Within r2SCAN, Sr₂Pt₈Ge in Amm2 (remark: metallic, and in good metals electrons carry most of the heat) is found to have a bulk over shear modulus of 2.82, a longitudinal sound speed of 3.99 km/s, a transverse sound speed of 1.96 km/s, a mean sound speed of 2.20 km/s, a Debye temperature of 245 K and a minimum lattice thermal conductivity of 0.62 W/(m K). Ba2ZrGeO6 in Fm-3m was studied in r2SCAN, where its bulk over shear modulus equals 1.64, its longitudinal sound speed equals 6.88 km/s, its transverse sound speed equals 3.99 km/s, its mean sound speed equals 4.43 km/s, its Debye temperature equals 557 K and its minimum lattice thermal conductivity equals 1.5 W/(m K). Within r2SCAN, NiRh₄CuAl₂ in P4/mmm (remark: metallic, and in good metals electrons carry most of the heat) is found to have a bulk over shear modulus of 2.29, a longitudinal sound speed of 6.03 km/s, a transverse sound speed of 3.17 km/s, a mean sound speed of 3.54 km/s, a Debye temperature of 450 K and a minimum lattice thermal conductivity of 1.2 W/(m K). Within r2SCAN, Hf₂MnCo in P4/mmm (remark: metallic, and in good metals electrons carry most of the heat) is found to have a bulk over shear modulus of 2.06, a longitudinal sound speed of 4.65 km/s, a transverse sound speed of 2.52 km/s, a mean sound speed of 2.82 km/s, a Debye temperature of 336 K and a minimum lattice thermal conductivity of 0.87 W/(m K). Within r2SCAN, LaMgIn in P-62m (remark: metallic, and in good metals electrons carry most of the heat) is found to have a bulk over shear modulus of 1.42, a longitudinal sound speed of 4.22 km/s, a transverse sound speed of 2.54 km/s, a mean sound speed of 2.81 km/s, a Debye temperature of 273 K and a minimum lattice thermal conductivity of 0.55 W/(m K). Within r2SCAN, η-carbide-type Mo₃Co₃N (remark: metallic, and in good metals electrons carry most of the heat) is found to have a bulk over shear modulus of 2.42, a longitudinal sound speed of 6.47 km/s, a transverse sound speed of 3.34 km/s, a mean sound speed of 3.74 km/s, a Debye temperature of 487 K and a minimum lattice thermal conductivity of 1.4 W/(m K). Within r2SCAN, CaIrGeSi₂ in I4mm (remark: metallic, and in good metals electrons carry most of the heat) is found to have a bulk over shear modulus of 2.80, a longitudinal sound speed of 4.97 km/s, a transverse sound speed of 2.44 km/s, a mean sound speed of 2.74 km/s, a Debye temperature of 312 K and a minimum lattice thermal conductivity of 0.80 W/(m K). Within r2SCAN, ScNiRuSi₂ in I-4m2 (remark: metallic, and in good metals electrons carry most of the heat) is found to have a bulk over shear modulus of 1.95, a longitudinal sound speed of 6.93 km/s, a transverse sound speed of 3.83 km/s, a mean sound speed of 4.26 km/s, a Debye temperature of 519 K and a minimum lattice thermal conductivity of 1.4 W/(m K).